Task: estimate the SevenNet-l3i5 (machine-learned potential) result for Ge2O6SnZr [Pm].
Answer: cell volume (Z = 1) 144.4 Å³

Task: estimate the r²SCAN result for O7Pt2Tl2 pyrochlore.
Answer: cell volume (88 atoms) 1059 Å³

Q: What does HSE06 give for Mg3Cd2ZnS6 [P3m1]?
A: The cell volume (Z = 1) is 277.9 Å³.

Q: What does optPBE-vdW give for TiPd2 intermetallic [I4/mmm]?
A: The cell volume (Z = 2) is 94.11 Å³.

Q: What does PBEsol give for CdSnSTe [Pm]?
A: The cell volume (8 atoms) is 206.0 Å³.

Q: What does HISS give for Lu2ZrP3 [I4/mmm]?
A: The cell volume is 238.8 Å³ and the number of atoms in the cell is 12.

Task: estimate the LDA result for Be3MgS3Se [Pmm2].
Answer: cell volume 130.5 Å³, number of atoms in the cell 8 and volume per atom 16.32 Å³

Task: estimate the TM result for VW2 intermetallic [I4/mmm].
Answer: cell volume (6 atoms) 89.49 Å³ and volume per atom 14.91 Å³